orthorhombic InMn3Pd4 in Pmma; r2SCAN meta-GGA; spin polarisation of a current along its best direction: 1 %; largest altermagnetic splitting: 0.44 eV; mean altermagnetic splitting: 0.092 eV; lead of the best altermagnetic order over the best other: -0.9 meV per magnetic atom